Calculated properties

- cubic ordered Mg$_{0.75}$Zn$_{0.25}$S [P$\bar{4}$3m]: PBEsol lowest optical phonon frequency at Γ (imaginary shown as negative) 102.6 cm⁻¹, direction-averaged optical dielectric constant 4.577, n$_{avg}$ (long-wavelength limit, mean over directions) 2.139, birefringence Δn (n$_e$ − n$_o$) 0.000
- monoclinic Pd$_{10}$Mn [C2/m]: SevenNet-l3i5 (machine-learned potential) lowest optical phonon frequency at Γ (imaginary shown as negative) 90.22 cm⁻¹
- B20 ruthenium monosilicide, +1.5% uniaxial deformation along [001]: r2SCAN lowest optical phonon frequency at Γ (imaginary shown as negative) 165.1 cm⁻¹
- hexagonal PdYP [P6$_3$/mmc]: PET-OMat-S (machine-learned potential) lowest optical phonon frequency at Γ (imaginary shown as negative) 58.40 cm⁻¹